YHfB4 (space group P6/mmm) was studied in r²SCAN, where its smallest boron–boron separation d_min equals 1.85 angstrom, its first-neighbor distance r(Hf–B) equals 2.52 angstrom and its first-neighbor distance r(Y–B) equals 2.71 angstrom. Within r²SCAN+rVV10, C₆H₁₁Cl₅OZr (space group #2) is found to have a first-neighbor distance r(H–C) of 1.09 angstrom, a first-neighbor distance r(C–O) of 1.22 angstrom, a smallest carbon–carbon separation d_min of 1.47 angstrom, a first-neighbor distance r(C–Cl) of 1.74 angstrom, a first-neighbor distance r(Zr–O) of 2.20 angstrom and a first-neighbor distance r(Zr–Cl) of 2.36 angstrom.